* PtCu0.75Fe2.25 [Pm-3m], random alloy: DFT (r2SCAN) mixing energy 9.6 meV/atom, ΔH_mix/[x(1 − x)] 0.068 eV per shared site, net magnetic spin moment μ_spin 1.80 Bohr magnetons per atom, volumetric mass density 11.77 g cm⁻³, V/V_Vegard − 1 0.2 %
* Mo0.487W0.513S2 [R3m], random alloy: r2SCAN+rVV10 mixing energy -1.6 meV/atom, ΔH_mix/[x(1 − x)] -0.020 eV per shared site, volumetric mass density 6.28 g cm⁻³, V/V_Vegard − 1 0.1 %
* Nb3In0.5Bi0.5 [Pm-3n], random alloy: DFT (r2SCAN) mixing energy 7.9 meV/atom, ΔH_mix/[x(1 − x)] 0.126 eV per shared site, volumetric mass density 9.63 g cm⁻³, V/V_Vegard − 1 0.4 %
* GdV0.25Cr0.75O3 [Pnma], random alloy: r2SCAN+U mixing energy 1.7 meV/atom, ΔH_mix/[x(1 − x)] 0.044 eV per shared site, net magnetic spin moment μ_spin 0.00 Bohr magnetons per atom, volumetric mass density 7.58 g cm⁻³, V/V_Vegard − 1 -0.1 %
* Sc0.875Y0.125AlO3 [Pnma], random alloy: DFT (r2SCAN) mixing energy 8.1 meV/atom, ΔH_mix/[x(1 − x)] 0.370 eV per shared site, volumetric mass density 4.43 g cm⁻³, V/V_Vegard − 1 0.2 %